DFT results

A15 V3Co was studied in Meep, on r2SCAN, where its wire-grid polarizer extinction ratio at 365 nm equals 33.8 dB and its wire-grid transmittance T at λ = 365 nm equals 67 %.